Calculated properties

* Ta4InC2S [P-6m2]: r2SCAN distance to the convex hull 100 meV per atom, crystal binding energy relative to isolated atoms 7.19 eV atom⁻¹, DOS at E<sub>F</sub> 0.32 per eV per atom, Sommerfeld constant without mass enhancement 6.16 mJ/(mol K²), volumetric mass density 12.74 g cm⁻³, energy of formation including the spin-orbit interaction -0.635 eV atom⁻¹
* BiPtAlSe4 (bismuth platinum aluminum selenide) [Pnma, #62]: PET-MAD, harmonic, on a structure that the potential relaxed and DFT didn't edge ratio ν<sub>high</sub>/ν<sub>low</sub> of the lowest-lying vibrational band gap predicted by an ML potential (1 for a gapless spectrum) 1.48, zero-point vibrational energy (ZPVE) from a machine-learning interatomic potential 29.5 meV per atom, harmonic lattice entropy at 298 K from ML force field phonons 263.9 J/(mol K)
* NiSn<sub>4</sub> [Ccce]: r2SCAN distance to the convex hull 83 meV per atom, crystal binding energy relative to isolated atoms 3.54 eV atom⁻¹, DOS at E<sub>F</sub> 0.44 per eV per atom, Sommerfeld constant without mass enhancement 5.20 mJ/(mol K²), volumetric mass density 7.76 g cm⁻³, energy of formation including the spin-orbit interaction 0.003 eV atom⁻¹
* MgNbCu<sub>4</sub> [F-43m], fixed MgHfCu<sub>4</sub> cell: PBEsol+DMFT electronic specific-heat coefficient γ 16.224 mJ/(mol K²)
* Ta<sub>2</sub>RuAu [P4/nmm]: PET-MAD, harmonic, at constant volume, on a structure that the potential relaxed and DFT didn't constant-volume heat capacity C<sub>V</sub> at 298 K (MLIP, harmonic approximation) 96.4 J/(mol K)
* melt-quenched amorphous Si<sub>19.4</sub>B<sub>9.5</sub>Zn<sub>9.1</sub>O<sub>62</sub>: r2SCAN+rVV10 (remark: a learned potential made the glass; the cells have voids) phonon entropy S<sub>ph</sub> (T = 300 K) 1.95 k_B per atom, ZPE 102 meV per atom
* YMnF<sub>5</sub> [C2/c]: r2SCAN+U entropy of lattice vibrations at 50 K 18.2 J/(mol K), entropy of lattice vibrations at 100 K 60.2 J/(mol K), entropy of lattice vibrations at 200 K 136.5 J/(mol K), entropy of lattice vibrations at 298 K 193.9 J/(mol K), entropy of lattice vibrations at 600 K 307.3 J/(mol K), entropy of lattice vibrations at 1000 K 394.1 J/(mol K)
* Ta4Ni9Cu3 [Pmm2]: r2SCAN distance to the convex hull 24 meV per atom, crystal binding energy relative to isolated atoms 5.58 eV atom⁻¹, DOS at E<sub>F</sub> 0.45 per eV per atom, Sommerfeld constant without mass enhancement 17.0 mJ/(mol K²), volumetric mass density 12.24 g cm⁻³, energy of formation including the spin-orbit interaction -0.248 eV atom⁻¹
* LiCe<sub>4</sub>S<sub>5</sub> [I4/m], element: Li: PBEsol, harmonic (remark: relaxed again to a volume 9% smaller than its try's) ratio of upper to lower edge frequency of the lowest phonon band gap (PBEsol, 1 if no gap) 1.13, PBEsol zero-point energy 34.4 meV per atom, vibrational entropy at 298 K (PBEsol) 315 J/(mol K), Li-projected mean phonon frequency from PBEsol 166 cm^-1, lithium mean force constant ⟨F⟩ calculated with PBEsol 12 N/m, one-dimensional root mean square displacement of lithium atoms at 0 K (PBEsol) 0.1229 Å
* Ni<sub>4</sub>AgSe<sub>8</sub> [F-43m], uniaxial strain ∥ [111]: +0.8%: PBEsol+DMFT electronic specific-heat coefficient γ 24.65 mJ/(mol K²)
* Ce<sub>2</sub>Co<sub>15</sub>Ga<sub>2</sub> [R-3m]: r2SCAN distance to the convex hull 94 meV per atom, crystal binding energy relative to isolated atoms 4.52 eV atom⁻¹, DOS at E<sub>F</sub> 0.71 per eV per atom, Sommerfeld constant without mass enhancement 31.9 mJ/(mol K²), volumetric mass density 8.74 g cm⁻³
* Ni<sub>4</sub>SiGe [Pmn2<sub>1</sub>]: PBEsol+DMFT electronic specific-heat coefficient γ 8.310 mJ/(mol K²)
* Ti<sub>6</sub>CoGa<sub>2</sub> [P-62m]: r2SCAN distance to the convex hull 22 meV per atom, crystal binding energy relative to isolated atoms 4.65 eV atom⁻¹, DOS at E<sub>F</sub> 1.06 per eV per atom, Sommerfeld constant without mass enhancement 22.59 mJ/(mol K²), volumetric mass density 5.65 g cm⁻³
* Ni<sub>5</sub>AsTe<sub>2</sub> [I4/mmm], sheet, 1 monolayer: PBEsol+DMFT electronic specific-heat coefficient γ 16.640 mJ/(mol K²)
* YRu2P2 [I4/mmm]: r2SCAN distance to the convex hull 0.0 meV per atom, crystal binding energy relative to isolated atoms 5.83 eV atom⁻¹, DOS at E<sub>F</sub> 0.38 per eV per atom, Sommerfeld constant without mass enhancement 4.45 mJ/(mol K²), volumetric mass density 7.54 g cm⁻³
* CaMg8Al4 [I4/mmm]: r2SCAN distance to the convex hull 22 meV per atom, crystal binding energy relative to isolated atoms 2.39 eV atom⁻¹, DOS at E<sub>F</sub> 0.40 per eV per atom, Sommerfeld constant without mass enhancement 12.2 mJ/(mol K²), volumetric mass density 2.03 g cm⁻³
* In<sub>2</sub>Sn<sub>3</sub>S<sub>7</sub> [P2<sub>1</sub>/m]: r2SCAN C<sub>V</sub> at 50 K 95 J/(mol K), C<sub>V</sub> at 100 K 186 J/(mol K), C<sub>V</sub> at 200 K 259 J/(mol K), C<sub>V</sub> at 298 K 280 J/(mol K), C<sub>V</sub> at 600 K 294 J/(mol K), C<sub>V</sub> at 1000 K 298 J/(mol K)
* LaNiAs<sub>2</sub> [P4/nmm]: PBEsol+DMFT electronic specific-heat coefficient γ 8.592 mJ/(mol K²)
* Ta<sub>4</sub>AuAlC<sub>2</sub> [P-6m2]: r2SCAN distance to the convex hull 86 meV per atom, crystal binding energy relative to isolated atoms 7.30 eV atom⁻¹, DOS at E<sub>F</sub> 0.33 per eV per atom, Sommerfeld constant without mass enhancement 6.24 mJ/(mol K²), volumetric mass density 13.87 g cm⁻³, energy of formation including the spin-orbit interaction -0.551 eV atom⁻¹
* A15 Cr<sub>3</sub>Pt: PBEsol+DMFT electronic specific-heat coefficient γ 22.604 mJ/(mol K²)
* NbMoN<sub>2</sub> [P-6m2]: PBEsol+DMFT electronic specific-heat coefficient γ 5.408 mJ/(mol K²)
* Hf<sub>4</sub>CN<sub>3</sub> [R-3m]: a learned potential, quasi-harmonic to first order, at constant pressure, without any electrons' part, on a structure that the potential relaxed and DFT didn't constant-pressure heat capacity at 300 K from a machine-learning potential 157.6 J/(mol K)
* K<sub>2</sub>Ag<sub>4</sub>S<sub>3</sub> [C2/m]: r2SCAN entropy of lattice vibrations at 50 K 76.5 J/(mol K), entropy of lattice vibrations at 100 K 172.8 J/(mol K), entropy of lattice vibrations at 200 K 305.1 J/(mol K), entropy of lattice vibrations at 298 K 389.7 J/(mol K), entropy of lattice vibrations at 600 K 543.6 J/(mol K), entropy of lattice vibrations at 1000 K 657.9 J/(mol K)
* lanthanum oxysulphate (La2O2(SO4)) [C2/c]: r2SCAN C<sub>V</sub> at 50 K 34.2 J/(mol K), C<sub>V</sub> at 100 K 80.1 J/(mol K), C<sub>V</sub> at 200 K 133.2 J/(mol K), C<sub>V</sub> at 298 K 162.9 J/(mol K), C<sub>V</sub> at 600 K 200.7 J/(mol K), C<sub>V</sub> at 1000 K 215.1 J/(mol K)